* Lu4FeCo3C4 (space group Pmmm), double counting: fixed, bands: r2scan, kelvin: 600: r2SCAN+DMFT at 600 K with a fixed double counting, paramagnetic paramagnet's gap by DMFT 0.0 eV, paramagnet's largest lasting local moment along one axis by DMFT 0.95 μB, largest instantaneous local moment along one axis by DMFT 1.90 μB
* VFe4Co (space group P4/mmm): PBEsol+DMFT at 600 K with a fixed double counting, paramagnetic paramagnet's gap by DMFT 0.0 eV, largest instantaneous local moment along one axis by DMFT 2.64 μB, paramagnet's largest lasting local moment along one axis by DMFT 2.34 μB
* TiRhAs (space group Pnma): r2SCAN+DMFT at 600 K with a fixed double counting, paramagnetic paramagnet's gap by DMFT 0.0 eV, instantaneous local moment by DMFT 1.571 μB, lasting local moment by DMFT 0.02 μB
* Fe3Ni2Cu3 (space group P4mm), double counting: fixed, bands: pbesol, kelvin: 600: PBEsol+DMFT at 600 K with a fixed double counting, paramagnetic paramagnet's gap by DMFT 0.0 eV, paramagnet's largest lasting local moment along one axis by DMFT 2.45 μB, largest instantaneous local moment along one axis by DMFT 2.67 μB
* RuReO4 (space group Pnc2), double counting: following, bands: r2scan, kelvin: 600: r2SCAN+DMFT at 600 K, paramagnetic paramagnet's gap by DMFT 0.0 eV, mass enhancement by DMFT 1.00, paramagnet's largest lasting local moment along one axis by DMFT 0.00 μB, largest instantaneous local moment along one axis by DMFT 1.33 μB
* Cr9Te (space group P-3m1), double counting: fixed, bands: r2scan, kelvin: 600: r2SCAN+DMFT at 600 K with a fixed double counting, paramagnetic paramagnet's gap by DMFT 0.0 eV, mass enhancement by DMFT 1.35, electronic heat capacity coefficient γ by DMFT, per formula unit 26.8 mJ/(mol K²), paramagnet's largest lasting local moment along one axis by DMFT 0.62 μB, largest instantaneous local moment along one axis by DMFT 2.23 μB
* CaTi2O4 (space group Cmcm), double counting: following, bands: pbesol, kelvin: 600: PBEsol+DMFT at 600 K with no U on the anions, paramagnetic paramagnet's gap by DMFT 0.0 eV, mass enhancement by DMFT 1.33, electronic heat capacity coefficient γ by DMFT, per formula unit 7.5 mJ/(mol K²), paramagnet's largest lasting local moment along one axis by DMFT 0.18 μB, largest instantaneous local moment along one axis by DMFT 1.412 μB
* SnVO4 (space group Cmmm), double counting: following, kelvin: 600: PBEsol+DMFT at 600 K, paramagnetic paramagnet's gap by DMFT 0.7 eV, paramagnet's largest lasting local moment along one axis by DMFT 1.01 μB, largest instantaneous local moment along one axis by DMFT 1.53 μB
* Sc4FePd3Sb4 (space group P-43m), double counting: fixed, bands: pbesol, kelvin: 600: PBEsol+DMFT at 600 K with a fixed double counting, paramagnetic paramagnet's gap by DMFT 0.0 eV, mass enhancement by DMFT 3.72, electronic heat capacity coefficient γ by DMFT, per formula unit 91.5 mJ/(mol K²), paramagnet's largest lasting local moment along one axis by DMFT 1.65 μB, largest instantaneous local moment along one axis by DMFT 2.12 μB
* BaSrMo2O6 (space group Fm-3m), u: 4.1, j: 0.1, double counting: following, bands: pbesol, kelvin: 600: PBEsol+DMFT at 600 K with U = 4.1 eV and J = 0.1 eV, paramagnetic paramagnet's gap by DMFT 0.0 eV, mass enhancement by DMFT 1.32, electronic heat capacity coefficient γ by DMFT, per formula unit 13.2 mJ/(mol K²), paramagnet's largest lasting local moment along one axis by DMFT 0.24 μB, largest instantaneous local moment along one axis by DMFT 1.57 μB
* Ca3Ni7C2 (space group R-3m), u: 6.0, j: 0.7, double counting: fixed, bands: pbesol, kelvin: 600: PBEsol+DMFT at 600 K with U = 6 eV, J = 0.7 eV and a fixed double counting, paramagnetic paramagnet's gap by DMFT 0.0 eV, mass enhancement by DMFT 1.13, electronic heat capacity coefficient γ by DMFT, per formula unit 8.4 mJ/(mol K²), paramagnet's largest lasting local moment along one axis by DMFT 0.04 μB, largest instantaneous local moment along one axis by DMFT 0.99 μB
* TcMn4Os5 (space group P4/mmm), double counting: fixed, kelvin: 600: PBEsol+DMFT at 600 K with a fixed double counting, paramagnetic paramagnet's gap by DMFT 0.0 eV, mass enhancement by DMFT 2.70, electronic heat capacity coefficient γ by DMFT, per formula unit 96.4 mJ/(mol K²), paramagnet's largest lasting local moment along one axis by DMFT 1.60 μB, largest instantaneous local moment along one axis by DMFT 2.57 μB